Simulation summary

antifluorite Li2S (Fm-3m) was studied in LDA+SOC, where its unit cell volume (Z = 4) equals 174.7 Å³. LuPtP (P-6m2) was studied in r2SCAN+SOC, where its unit cell volume equals 54.25 Å³, its number of formula units Z equals 1 and its volume per atom equals 18.08 Å³. Hf2ZrNb2N5 (R3m) was studied in PBEsol, where its unit cell volume (hexagonal axes, 30 atoms) equals 332.3 Å³. Within r2SCAN, LuPt2Si (Pnma) is found to have a unit-cell volume of 269.3 Å³ and a number of atoms in the cell of 16. Within PET-OMat-S (machine-learned potential), LaYCo (Immm) is found to have a unit cell volume of 314.6 Å³, a number of formula units Z of 4 and a volume per atom of 26.22 Å³. C15 SrPd2 was studied in r2SCAN, where its conventional cell volume equals 485.0 Å³, its number of atoms in the cell equals 24 and its volume per atom equals 20.21 Å³. Within PBE+U, Sr2Mn6O13 (C2/m) is found to have a conventional cell volume (42 atoms) of 512.8 Å³. C16TeS2 (P1) was studied in r2SCAN+rVV10, where its unit-cell volume (Z = 1) equals 242.8 Å³ and its volume per atom equals 12.78 Å³. Within r2SCAN, indium monobismuthide (I41md) is found to have a unit cell volume of 249.1 Å³ and a number of formula units Z of 4. Within r2SCAN+U, KCu3P3O8F6 (C2/c) is found to have a cell volume of 1093 Å³, a number of formula units Z of 4 and a volume per atom of 13.01 Å³. Within r2SCAN, ZrTaW (Imma) is found to have a conventional cell volume (12 atoms) of 232.1 Å³ and a volume per atom of 19.34 Å³. Within PBEsol, Nb2FeIr (P4/mmm) is found to have a unit cell volume of 59.31 Å³, a number of atoms in the cell of 4 and a volume per atom of 14.83 Å³.